DFT results

crystal	space group	functional	result
Al(SeO3)Br·6H2O	R3	r2SCAN+rVV10	magnetic moment 0.00 μB/formula unit
InAsO$_{4}$ (indium orthoarsenate)	Cmcm	r2SCAN+rVV10	net moment 0.00 μB/formula unit